First-principles data

rev-vdW-DF2 predicts that tungsten diphosphide (WP2) [#12] has a unit cell volume (12 atoms) of 177.3 Å³. rev-vdW-DF2 predicts that BiSbSe2Te [#160] has a unit cell volume (hexagonal axes, 15 atoms) of 446.8 Å³. PBEsol gives L12 Ir3Zr [#221] a unit cell volume of 60.94 Å³ and a number of atoms in the cell of 4. rev-vdW-DF2 predicts that TiMoSe4 (titanium molybdenum selenide) [#164] has a unit cell volume of 253.7 Å³ and a number of formula units Z of 2. rev-vdW-DF2 predicts that TlBaPbBiAsF5 [P3m1] has a unit cell volume (20 atoms) of 447.2 Å³ and a volume per atom of 22.36 Å³. r²SCAN+rVV10 gives the Na-Ba-Cd-Bi compound NaBa2Cd2Bi4 [#64] a unit cell volume (Z = 4) of 1157 Å³. OFR2 gives SnGe2C3Si2 [#1] a unit cell volume of 114.6 Å³ and a number of formula units Z of 1. SevenNet-l3i5 (machine-learned potential) gives Al2Cl5F [#139] a unit cell volume of 371.5 Å³ and a number of formula units Z of 2.